Calculated properties

DFT-LDA gives BN in F4̄3m, #216 a directional harmonic mean hole mass ⟨1/mh*⟩⁻¹ of 0.525 m₀.

r²SCAN gives AgNa₅Sb₂S₆ in Pm, #6 an atomic volume of 24.8 Å³ per atom.